Formula & Symmetry & System & Functional & Result & expt. \\
\hline
Ni$_{3}$Pt & Imm2 & - & r2SCAN + spin-orbit coupling & MAE per unit volume 3.44 MJ/m³; E$_{MAE}$ 0.34 meV per magnetic atom; magnetocrystalline anisotropy field μ₀H_A 13 T; magnetic hardness parameter κ 3.23; upper bound on (BH)_max 82 kJ/m³; spin-only saturation magnetization μ₀M_s 0.64 T & Ni0.75Pt0.25 (alloy): saturation moment per atom = 0.44 μB \\
Ag$_{2}$MgMnO$_{4}$ & P2/m & absolute temperature 600 K & r2SCAN+U & median free path of the heat carriers 15 nm; thermal-conductivity-weighted median phonon group velocity 3.9 km s⁻¹; median τ$_{ph}$ (heat carriers) 4.1 ps & - \\